Task: estimate the r2SCAN result for HoNiSn (space group P$\bar{6}$2m) (remark: 4f levels left out).
Answer: energy above the ground-state hull 9 meV per atom, density of states at the Fermi energy 0.35 per eV per atom, Sommerfeld constant without mass enhancement 2.46 mJ/(mol K²), crystallographic density D$_{x}$ 9.74 g/cc and formation energy E$_{f}$ calculated with spin–orbit coupling (SOC) -0.703 eV/atom

Q: What does r2SCAN give for Ta6RuGa (space group Pm-3)?
A: The energy above the ground-state hull is 43 meV per atom, the cohesive energy is 7.35 eV/atom, the density of states at the Fermi energy is 0.58 per eV per atom, the Sommerfeld constant without mass enhancement is 11.04 mJ/(mol K²), the crystallographic density D$_{x}$ is 15.33 g/cc and the formation energy E$_{f}$ calculated with spin–orbit coupling (SOC) is -0.242 eV/atom.

Q: What does r²SCAN+rVV10 give for Ba$_{4}$AuS$_{3}$ (space group Pmmm)?
A: The energy above the ground-state hull is 90 meV per atom, the cohesive energy is 4.68 eV/atom, the density of states at the Fermi energy is 0.51 per eV per atom, the Sommerfeld constant without mass enhancement is 9.60 mJ/(mol K²), the crystallographic density D$_{x}$ is 5.23 g/cc and the formation energy E$_{f}$ calculated with spin–orbit coupling (SOC) is -1.937 eV/atom.

Q: What does r2SCAN give for Bi$_{6}$AuO$_{12}$ (space group R$\bar{3}$)?
A: The energy above the ground-state hull is 103 meV per atom, the cohesive energy is 3.66 eV/atom, the density of states at the Fermi energy is 0.47 per eV per atom, the Sommerfeld constant without mass enhancement is 20.9 mJ/(mol K²), the crystallographic density D$_{x}$ is 9.51 g/cc and the formation energy E$_{f}$ calculated with spin–orbit coupling (SOC) is -0.830 eV/atom.

Task: estimate the r²SCAN+rVV10 result for Ca2InBi3 (space group C2/c).
Answer: energy above the ground-state hull 116 meV per atom, cohesive energy 3.02 eV/atom, density of states at the Fermi energy 0.43 per eV per atom, Sommerfeld constant without mass enhancement 6.12 mJ/(mol K²), crystallographic density D$_{x}$ 7.59 g/cc and formation energy E$_{f}$ calculated with spin–orbit coupling (SOC) -0.570 eV/atom

Task: estimate the r2SCAN result for V$_{12}$MoRu$_{3}$ (space group P4/mmm).
Answer: energy above the ground-state hull 13 meV per atom, cohesive energy 5.31 eV/atom, density of states at the Fermi energy 0.65 per eV per atom, Sommerfeld constant without mass enhancement 24.5 mJ/(mol K²) and crystallographic density D$_{x}$ 7.89 g/cc

Task: estimate the r2SCAN result for Ba2CuIn7 (space group P-4m2).
Answer: energy above the ground-state hull 59 meV per atom, cohesive energy 2.90 eV/atom, density of states at the Fermi energy 0.31 per eV per atom, Sommerfeld constant without mass enhancement 7.4 mJ/(mol K²) and crystallographic density D$_{x}$ 6.63 g/cc

Q: What does r²SCAN+rVV10 give for SrLa$_{2}$YSe$_{4}$ (space group P2/m)?
A: The energy above the ground-state hull is 44 meV per atom, the cohesive energy is 5.40 eV/atom, the density of states at the Fermi energy is 0.48 per eV per atom, the Sommerfeld constant without mass enhancement is 8.96 mJ/(mol K²) and the crystallographic density D$_{x}$ is 5.86 g/cc.